Computed values

YGaBr6 in Fm-3m by r2SCAN meta-GGA => B_0 35 GPa
VCoPt3 in C2/c by r2SCAN meta-GGA => product of resistivity and electron mean free path along the least favourable axis 32.9 ×10⁻¹⁶ Ω m²
Ni2HfZrS6 in P3m1 by r²SCAN+rVV10 => magnetic moment per atom 0.0 μB/atom
Ba4SeTe3 in Cmmm, neutral Ba vacancy defect (next to 2 Se and 4 Te), 32-atom cell by DFT-LDA (remark: doubtful: the moment doesn't fit the electron count, so bands are partly filled on this k-mesh) => net μ_spin per cell 1.145 μB, maximum spin magnetic moment on a single atom 0.150 μB